[r2SCAN] SrGa3Al4 (P4/mmm): absorptive part of the interband relative permittivity at 0.5 eV = 33, absorptive part of the interband relative permittivity at 0.75 eV = 22, absorptive part of the interband relative permittivity at 1 eV = 28, absorptive part of the interband relative permittivity at 1.25 eV = 41, absorptive part of the interband relative permittivity at 1.5 eV = 38, absorptive part of the interband relative permittivity at 2 eV = 29